| Compound | Space group | Case | Method | Remark | Result |
|---|---|---|---|---|---|
| Dy2PmTl3S6 | C2/m, #12 | - | r2SCAN+rVV10 | 4f levels left out | energy above hull 2 meV/atom; density 6.75 g/cm³; formation energy with spin-orbit coupling -1.687 eV/atom |
| Na2Si3P3 | C2/m, #12 | - | r²SCAN | - | electrons per atom (filled shells, Si 3p) 2.6; electrons per atom (filled shells, P 3p) 3.9; band centre from the valence band top (filled shells, P 3p) -3.13 eV |
| Mg2Pt2Al3 | C2/m | - | r²SCAN | - | unscreened plasma energy of free electrons 5.34 eV; least unscreened plasma energy over polarisations 3.50 eV; lowest plasmon 17.32 eV; plasmonic quality −ε1/ε2 at 633 nm 0.09; sunlight absorbed by an opaque piece 38 %; daylight through a 10 nm film 25 % |
| Ag2PtY | I4/mmm, #139 | - | r²SCAN | - | interband ε2 (3 eV) 16; interband ε2 (5 eV) 7.1 |
| PbCl2-type CdF2 | - | - | r²SCAN | doubtful | hole mass (harmonic mean over directions) 5.362 m_e |
| C6H5O7PSSn2 | P-1, #2 | - | r2SCAN+rVV10 | - | layer ionisation energy 6.41 eV; layer electron affinity 2.51 eV; layer thickness between outermost nuclei 4.09 Å; layer spacing in the crystal 5.34 Å; shortest contact between layers 2.63 Å |
| Sr3Al3Si2 | Cmcm | - | r²SCAN | - | interband ε2 (0.5 eV) 14; interband ε2 (0.75 eV) 21; interband ε2 (1 eV) 23; interband ε2 (1.25 eV) 17; interband ε2 (1.5 eV) 14; interband ε2 (2 eV) 14 |
| CuAsO3 | R-3 | (0001) surface, ending in half a plane of As over 3 O | r²SCAN | - | work function 5.16 eV |
| Sn2Os3Nb2 | R3m, #160 | - | r²SCAN | - | lowest optical phonon at the zone centre (negative if imaginary) 101.8 cm⁻¹ |
| PTeSe3 | P21/c, #14 | - | r2SCAN+rVV10 | without LO-TO splitting | highest zone-center phonon 495 cm-1 |
| Sn3Pb3S2Se4 | P-3m1, #164 | uniaxial [1-100] strain of +1.5% | SG4 | - | lowest optical phonon at the zone centre (negative if imaginary) 32.63 cm⁻¹ |
| Pd6NiTa2 | Fmmm, #69 | - | r²SCAN | - | mean Bader basin volume (Ta) 12.8 Å³; mean Bader basin volume (Ni) 11.8 Å³; mean Bader basin volume (Pd) 16.4 Å³ |
| AmRaO3 | R-3c, #167 | - | r²SCAN | - | mean Bader basin volume (Ra) 27.1 Å³; mean Bader basin volume (Am) 15.4 Å³; mean Bader basin volume (O) 14.6 Å³ |
| MgSeF6 | P21/c, #14 | - | HSE | - | computed band gap 5.97 eV |
| V2O5 | P-4m2, #115 | - | r²SCAN | no self-trapped carrier was found | electron self-trapping energy 0.00 eV |
| AgAlSe2(101)/Se(10-10) interface | - | - | r2SCAN+rVV10 | - | work of separation 0.29 J/m²; shortest distance across 2.68 Å; interface dipole 0.48 eV |